DFT results

A neutral Ca vacancy in Ca13Al14 (C2/m) (site 2a at 0 0 0, Ca-rich) was studied in DFT-r2SCAN, where its defect formation energy without geometry optimisation equals 1.51 eV.